Simulation summary

With r2SCAN+D3(BJ), we obtain for Hf2TaTe6 in C2/m, No. 12 a mean distance from Hf to its 6 nearest neighbours of 2.867 Å.